Calculated properties

compound & symmetry & system & functional & DOS near EF (about ±0.2 eV) [states/eV per atom] \\
\hline
La2PdCuO6 & R-3 & biaxial ε∥ = +3%, (0001) plane & r2SCAN+rVV10 & 0.455 \\